DFT-r2SCAN gives RuIrP [#216] a unit cell volume (12 atoms) of 169.0 Å³ and a volume per atom of 14.08 Å³.
DFT-HSE06 gives SrCaZnTeO6 [Cm] a unit cell volume (20 atoms) of 244.9 Å³.
PET-OMat-S (machine-learned potential) gives rock-salt SrSe a unit cell volume (Z = 4) of 250.7 Å³ and a volume per atom of 31.34 Å³.
DFT-HSE06 gives CuAg3Al4O8 [#166] a unit cell volume (hexagonal axes) of 516.6 Å³ and a number of formula units Z of 3.
DFT-r2SCAN gives Cs3Bi2V3O12 [#9] a unit cell volume of 1442 Å³ and a number of atoms in the cell of 80.
r2SCAN+rVV10 gives CuHfTaTe5 [#11] a unit cell volume (80 atoms) of 2242 Å³.
DFT-r2SCAN predicts that La2Ir3ZnAl4 [#115] has a unit cell volume of 191.0 Å³ and a number of atoms in the cell of 10.
DFT-PBEsol predicts that K2Na3H5 [#12] has a unit cell volume of 340.8 Å³ and a number of formula units Z of 2.
DFT-r2SCAN gives TlBiF4 [#31] a unit cell volume of 198.1 Å³ and a number of atoms in the cell of 12.
DFT (LDA) predicts that Sc2CI2 [P-3m1] has a unit cell volume of 108.8 Å³ and a number of formula units Z of 1.
DFT-PBE predicts that TaC [P63/mmc] has a unit cell volume of 52.80 Å³, a number of atoms in the cell of 4 and a volume per atom of 13.20 Å³.
r2SCAN+rVV10 predicts that Li3GdI3Br3 [#8] has a unit cell volume (20 atoms) of 592.0 Å³.
MACE-MPA-0 (machine-learned potential) gives LiTiTe2 [#164] a unit cell volume of 94.57 Å³ and a number of formula units Z of 1.
DFT (LDA) gives MgYPdRh [#216] a unit cell volume of 273.9 Å³ and a number of formula units Z of 4.
r2SCAN+rVV10 predicts that Sr2CaAg2O5 [#71] has a unit cell volume (Z = 2) of 290.0 Å³.
DFT-r2SCAN gives Ba3Sr4Sn4 [#71] a unit cell volume (22 atoms) of 898.7 Å³.
MACE-MPA-0 (machine-learned potential) predicts that MnB2 [#191] (remark: not the ground state) has a unit cell volume (Z = 1) of 21.43 Å³ and a volume per atom of 7.145 Å³.
SevenNet-l3i5 (machine-learned potential) predicts that TaSbO5 [#107] has a unit cell volume (14 atoms) of 264.6 Å³.
MACE-MPA-0+D3(BJ) (machine-learned potential) gives Zn2SnSiO6 [R3] a unit cell volume (hexagonal axes) of 311.1 Å³ and a number of atoms in the cell of 30.
MACE-MPA-0 (machine-learned potential) gives β-Si3N4 a unit cell volume of 148.2 Å³, a number of atoms in the cell of 14 and a volume per atom of 10.58 Å³.
DFT-r2SCAN predicts that AgCuZnSiTe4 [#7] has a unit cell volume (16 atoms) of 451.2 Å³.
DFT-r2SCAN predicts that Co4Pt2Ni2AlSi3 [#42] has a unit cell volume (48 atoms) of 627.1 Å³ and a volume per atom of 13.07 Å³.
DFT-PBEsol gives L12 Pt3Sn a unit cell volume (Z = 1) of 64.30 Å³.
MACE-MPA-0 (machine-learned potential) predicts that Hf4TiVN4 [#8] has a unit cell volume (Z = 2) of 258.1 Å³.